Simulation summary

rhombohedral BiCuO3 (No. 161) by DFT-r2SCAN -> total spin moment 0.00 μB per formula unit
trigonal BaMn2SbBi (No. 156) by DFT-r2SCAN -> magnetic moment per formula unit 0.02 μB
Sc2Co2In (P4/mbm) by DFT-r2SCAN (remark: the magnetic order is undecided) -> magnetic moment per formula unit 1.87 μB
tetragonal Ba3Mg6Pt2Cu4 (No. 139) by DFT-r2SCAN -> net moment per formula unit 0.00 μB